Formula	Symmetry	Theory	N(EF) [per eV per atom]
CaNiGe	P2₁/c, No. 14	DFT-r2SCAN	0.29
YVFe₁₁	Imm2, No. 44	DFT-r2SCAN	0.43
KLiLaTe₄	P4/nmm, No. 129	r²SCAN+rVV10	0.29
Ca4InGa	C2/c	DFT-r2SCAN	0.50
CaAu₂GaAl	I-4m2, No. 119	DFT-r2SCAN	0.45
CuAgZnAl	P4mm, No. 99	DFT-r2SCAN	0.19
YSc₂HfP₄	P2/m, No. 10	DFT-r2SCAN	0.20
Ba₃Pt₂Ga₄	C2/m, No. 12	DFT-r2SCAN	0.57
Ba2Ag12Sb7	P-3	DFT-r2SCAN	0.34
CaPt₆CuB₂	P6/mmm, No. 191	DFT-r2SCAN	0.30
U₃Co₂Si₇	Cmmm, No. 65	DFT-r2SCAN	0.52
HfPt4Al3	R-3m	DFT-r2SCAN	0.31
Ni₂CuGe₄	R-3m, No. 166	DFT-r2SCAN	0.35
Ti₄MnRu₅	P4/mmm, No. 123	DFT-r2SCAN	0.35
TiVCo2	P4/mmm	DFT-r2SCAN	0.76
BaSrNiRh	R3m, No. 160	r²SCAN+rVV10	0.59
SnNb5Se8	C2/m	DFT-r2SCAN	0.37
Ti₂RhC	R-3m, No. 166	DFT-r2SCAN	0.59
NpFeC₂	Amm2, No. 38	DFT-r2SCAN	0.61
BaCa₂LaCo	P4/mmm, No. 123	DFT-r2SCAN	0.55
LiNdGe₂	Pnma, No. 62	DFT-r2SCAN	0.28
YMg₁₄Zr	Pm, No. 6	DFT-r2SCAN	0.40
antiperovskite La₃PbC	-	DFT-r2SCAN	0.49
Ce₂SbO₂	I4/mmm, No. 139	DFT-r2SCAN	1.35
Ca3Ni2Ga2	Pbcm	DFT-r2SCAN	0.53
Ca2GaSn	Amm2	DFT-r2SCAN	0.27
NbO₂	Pbca, No. 61	DFT-r2SCAN	0.11
Zr₅Al₄	P6₃/mcm, No. 193	DFT-r2SCAN	0.68
NaAg₂Np₃S₈	R3m, No. 160	r²SCAN+rVV10	0.21
Zr2TiAl3	P63/mmc	DFT-r2SCAN	0.80
Hf₂AuAl	Amm2, No. 38	DFT-r2SCAN	0.79
Bi3SiO7	P63	DFT-r2SCAN	0.25